Computed values

At the r2SCAN+rVV10 level, β-MoTe2(001) deposited on hexagonal Sc5Si3(10-11) shows a work of separation W_sep of 1.38 J m-2, a minimum atom–atom distance between film and substrate of 2.63 Å and a contact potential difference of 1.37 eV.

According to r2SCAN+U, Na2CePuBr8 (P2/m) has an energy above the convex hull of 29 meV/atom and a crystallographic density Dx of 4.26 g/cm^3.